1. BAl3P3As (space group P3m1): r²SCAN+D3(BJ) unit cell volume 150.0 Å³, number of atoms in the cell 8, volume per atom 18.75 Å³
2. ZnPtS2 (space group P2/m): r²SCAN+rVV10 unit cell volume 1557 Å³, number of atoms in the cell 80, volume per atom 19.46 Å³
3. HgAl2Si3As4 (space group C2): r²SCAN+rVV10 unit cell volume (20 atoms) 452.0 Å³
4. CuInSTe (space group R3m): PET-OMAD-S (machine-learned potential) unit cell volume (hexagonal axes) 306.8 Å³, number of formula units Z 3, volume per atom 25.57 Å³
5. Li2CoMn3O8 (space group C2/m): PBE+U unit cell volume (Z = 2) 282.5 Å³, volume per atom 10.09 Å³
6. ZrIrBi (space group F-43m): r²SCAN+rVV10 unit cell volume 264.8 Å³, number of formula units Z 4, volume per atom 22.07 Å³
7. SrH2 (space group Fm-3m): AM05 unit cell volume 199.8 Å³, number of atoms in the cell 12
8. Al4ZrTiO10 (space group Amm2): rigid-ion Morse (force field) unit cell volume 342.1 Å³, number of formula units Z 2
9. BaMg6Zn2 (space group P4/mmm): vdW-DF-cx unit cell volume 219.2 Å³, number of formula units Z 1
10. KSrPd2Ge2 (space group P21): r²SCAN unit cell volume (Z = 2) 299.8 Å³
11. CuAu-I Ga0.5Al0.5As: LDA unit cell volume 88.62 Å³, number of atoms in the cell 4
12. Hf2N2S (space group P63/mmc): r²SCAN unit cell volume (Z = 2) 142.0 Å³
13. Ti2AlN3 (space group P63mc): PBE unit cell volume 140.8 Å³, number of atoms in the cell 12
14. Ba2V2Se5 (space group P-1): r²SCAN unit cell volume 2007 Å³, number of formula units Z 8
15. Ru3As7P5 (space group P1): HSE06 unit cell volume (15 atoms) 260.1 Å³
16. ferroelectric LiNbO3: RPBE unit cell volume (hexagonal axes, 30 atoms) 344.3 Å³